MnRh4Al3 (Im-3m) / PBE / maximum on-site magnetic moment 3.55 Bohr magnetons / μ0M 0.00 T / magnitude of the spin polarization at the Fermi level 0.0 % / E(lowest non-FM order) − E(FM) -32 meV per magnetic atom